With r²SCAN+rVV10, we obtain for O2Rb6Se in #157 a vibrational entropy (50 K) of 84.6 J/(mol K), a vibrational entropy (100 K) of 187.2 J/(mol K), a vibrational entropy (200 K) of 321.3 J/(mol K), a vibrational entropy (298 K) of 406.8 J/(mol K), a vibrational entropy (600 K) of 560.7 J/(mol K) and a vibrational entropy (1000 K) of 674.1 J/(mol K).
Calculations on AgAlLa6 in #139 with DFT-r2SCAN yield an energy above hull of 40 meV/atom, a cohesive energy of 3.91 eV/atom, a states at Fermi level of 0.90 per eV per atom, an unenhanced Sommerfeld coefficient of 17.04 mJ/(mol K²) and a density of 6.35 g/cm³.
Calculations on Y6UO12 in R-3 with DFT-r2SCAN yield an isochoric heat capacity (50 K) of 53 J/(mol K), an isochoric heat capacity (100 K) of 158 J/(mol K), an isochoric heat capacity (200 K) of 310 J/(mol K), an isochoric heat capacity (298 K) of 380 J/(mol K), an isochoric heat capacity (600 K) of 446 J/(mol K) and an isochoric heat capacity (1000 K) of 464 J/(mol K).
Calculations on SrAu3In3 in Pmmn with DFT-r2SCAN yield an electrons part of heat capacity of 1.4 J/(mol K).
With PBEsol+DMFT, we obtain for Fe2GeSiY in #107 an electronic heat capacity coefficient γ of 17.015 mJ/(mol K²).
Calculations on CdCu4S8Sn2Zn in #111 with DFT-r2SCAN yield a vibrational entropy (50 K) of 70 J/(mol K), a vibrational entropy (100 K) of 189 J/(mol K), a vibrational entropy (200 K) of 386 J/(mol K), a vibrational entropy (298 K) of 525 J/(mol K), a vibrational entropy (600 K) of 790 J/(mol K) and a vibrational entropy (1000 K) of 992 J/(mol K).
With DFT-r2SCAN, we obtain for Au4Mg3Y2 in #164 an energy above hull of 57 meV/atom, a cohesive energy of 3.70 eV/atom, a states at Fermi level of 0.52 per eV per atom, an unenhanced Sommerfeld coefficient of 11.16 mJ/(mol K²), a density of 9.12 g/cm³ and a formation energy with spin-orbit coupling of -0.715 eV/atom.
Calculations on NiO6RhY2 in #14 with r²SCAN+U yield a vibrational entropy (50 K) of 10 J/(mol K), a vibrational entropy (100 K) of 43 J/(mol K), a vibrational entropy (200 K) of 124 J/(mol K), a vibrational entropy (298 K) of 195 J/(mol K), a vibrational entropy (600 K) of 348 J/(mol K) and a vibrational entropy (1000 K) of 470 J/(mol K).
Calculations on Eu4Ge3Si in #25 with DFT-r2SCAN yield an energy above hull of 4 meV/atom, a cohesive energy of 3.90 eV/atom, a states at Fermi level of 0.79 per eV per atom, an unenhanced Sommerfeld coefficient of 14.80 mJ/(mol K²) and a density of 6.86 g/cm³.
With PBEsol+DMFT, we obtain for Cu3Ni3Ru in #107 an electronic heat capacity coefficient γ of 53.991 mJ/(mol K²).
With DFT-r2SCAN, we obtain for La4RuZn in #216 an energy above hull of 22 meV/atom, a cohesive energy of 4.19 eV/atom, a states at Fermi level of 1.00 per eV per atom, an unenhanced Sommerfeld coefficient of 14.22 mJ/(mol K²) and a density of 6.97 g/cm³.
Calculations on Ti4V3 in #11 with DFT-r2SCAN yield an energy above hull of 8 meV/atom, a cohesive energy of 4.68 eV/atom, a states at Fermi level of 0.87 per eV per atom, an unenhanced Sommerfeld coefficient of 14.35 mJ/(mol K²) and a density of 5.04 g/cm³.
Calculations on PPt5Ti in #123 with PBEsol+DMFT yield an electronic heat capacity coefficient γ of 11.158 mJ/(mol K²).
Calculations on yavapaiite-type BaGeO8P2 with DFT-r2SCAN yield an isochoric heat capacity (50 K) of 31 J/(mol K), an isochoric heat capacity (100 K) of 78 J/(mol K), an isochoric heat capacity (200 K) of 150 J/(mol K), an isochoric heat capacity (298 K) of 194 J/(mol K), an isochoric heat capacity (600 K) of 258 J/(mol K) and an isochoric heat capacity (1000 K) of 282 J/(mol K).
Calculations on MgCu9Sn2 in P-4m2 with r²SCAN, quasi-harmonic to first order, at constant pressure, with the electrons' part, if any yield a heat capacity at constant pressure at 300 K by r2SCAN of 301 J/(mol K).
With PBEsol+DMFT, we obtain for FeAl in Pm-3m (+3% shear strain between [001] and [110]) an electronic heat capacity coefficient γ of 11.232 mJ/(mol K²).
With DFT-r2SCAN, we obtain for AsCu2PdSe4 in #82 an energy above hull of 123 meV/atom, a cohesive energy of 3.24 eV/atom, a states at Fermi level of 0.59 per eV per atom, an unenhanced Sommerfeld coefficient of 11.12 mJ/(mol K²) and a density of 5.87 g/cm³.
Calculations on Au2Cs2Na in #15 with DFT-r2SCAN yield an energy above hull of 30 meV/atom, a cohesive energy of 2.14 eV/atom, a states at Fermi level of 0.35 per eV per atom, an unenhanced Sommerfeld coefficient of 4.10 mJ/(mol K²), a density of 5.92 g/cm³ and a formation energy with spin-orbit coupling of -0.251 eV/atom.
With DFT-r2SCAN, we obtain for AuPb2 a volume change on forming from the elements of -1.48 %, a heat of formation of -23.61 kJ/mol and an energy above competing phases of -5.4 kJ/mol.
With DFT-r2SCAN, we obtain for P2Pd7Y in #139 an energy above hull of 63 meV/atom, a cohesive energy of 4.65 eV/atom, a states at Fermi level of 0.44 per eV per atom, an unenhanced Sommerfeld coefficient of 10.4 mJ/(mol K²) and a density of 9.30 g/cm³.
With DFT-r2SCAN, we obtain for CuNi3 in #44 an energy above hull of 59 meV/atom, a cohesive energy of 4.40 eV/atom, a states at Fermi level of 0.81 per eV per atom, an unenhanced Sommerfeld coefficient of 7.60 mJ/(mol K²) and a density of 9.27 g/cm³.
Calculations on B3ErMo in #11 with DFT-r2SCAN yield an energy above hull of 0.0 meV/atom, a states at Fermi level of 0.20 per eV per atom, an unenhanced Sommerfeld coefficient of 2.40 mJ/(mol K²) and a density of 8.69 g/cm³.
With r²SCAN+rVV10, we obtain for amorphous Sn29Zn29In28Ge14 oxide (remark: a learned potential made the glass) a vibrational entropy at 300 K of 2.57 k_B per atom and a zero-point energy of 65.3 meV/atom.
Calculations on AgBa6Sr2 in #187 with DFT-r2SCAN yield an energy above hull of 50 meV/atom, a cohesive energy of 2.11 eV/atom, a states at Fermi level of 0.76 per eV per atom, an unenhanced Sommerfeld coefficient of 16.20 mJ/(mol K²) and a density of 3.46 g/cm³.